At the BEEF-vdW level, Nb2Ni3Al [P63/mmc] shows a volume of the conventional unit cell of 164.1 Å³, a number of formula units Z of 2 and a volume per atom of 13.67 Å³.

According to vdW-DF2, Cu3Au-type PdAu₃ has a unit-cell volume (Z = 1) of 78.89 Å³.

According to rVV10, Mo3S2Se3Te [Cm] has a volume of the conventional unit cell (Z = 2) of 381.9 Å³ and a volume per atom of 21.22 Å³.

At the r2SCAN level, Mg₃CdZn₄S₈ [P3m1] shows a unit cell volume (16 atoms) of 342.5 Å³.

At the PBE level, Li₂TiMoO₆ [P4/mmm] shows a volume of the unit cell of 114.7 Å³, a number of formula units Z of 1 and a volume per atom of 11.47 Å³.

At the HSE06 level, SrSnSO₆ [P312] shows a unit cell volume (9 atoms) of 114.8 Å³.

At the PBEsol level, SnSi₄Ge₁₁ [Pm] shows a unit cell volume of 364.9 Å³ and a number of atoms in the cell of 16.

According to r2SCAN+rVV10, Sn₃O₅ [C2/c] has a unit cell volume of 905.0 Å³ and a number of atoms in the cell of 64.

At the GFN1-xTB (tight binding) level, In4NPAs2 [P-42m] shows a unit cell volume (Z = 1) of 195.2 Å³.

At the optB86b-vdW level, strontium chromate [P2₁/c] shows a unit cell volume (Z = 4) of 342.5 Å³.

According to r2SCAN, SrMn₂F₆ [P3̄1m] has a unit cell volume of 136.7 Å³ and a number of atoms in the cell of 9.

At the r2SCAN level, Y₅Sc₄Rh₄ [I4/m] shows a unit cell volume (Z = 2) of 593.8 Å³.